r2SCAN predicts that Rh4PtGa5 in P4/mmm has a ΔE_hull of 50 meV/atom, a cohesive energy E_c of 4.84 eV/atom, an electronic density of states at the Fermi level N(E_F) of 0.34 per eV per atom, a bare linear specific-heat coefficient γ_b of 8.1 mJ/(mol K²), a density ρ of 11.48 g/cm^3 and an energy of formation including the spin-orbit interaction of -0.664 eV/atom. r2SCAN gives tetragonal SrCo₂GeP in I4mm a ΔE_hull of 10 meV/atom, a cohesive energy E_c of 4.30 eV/atom, an electronic density of states at the Fermi level N(E_F) of 0.45 per eV per atom, a bare linear specific-heat coefficient γ_b of 5.25 mJ/(mol K²) and a density ρ of 5.99 g/cm^3. r2SCAN gives SrPd11Si in C2/m a ΔE_hull of 32 meV/atom, a cohesive energy E_c of 4.30 eV/atom, an electronic density of states at the Fermi level N(E_F) of 0.89 per eV per atom, a bare linear specific-heat coefficient γ_b of 27.2 mJ/(mol K²) and a density ρ of 9.99 g/cm^3. r2SCAN predicts that cubic PdGaSi in F4̄3m has a ΔE_hull of 122 meV/atom, a cohesive energy E_c of 4.18 eV/atom, an electronic density of states at the Fermi level N(E_F) of 0.28 per eV per atom, a bare linear specific-heat coefficient γ_b of 2.01 mJ/(mol K²) and a density ρ of 6.83 g/cm^3.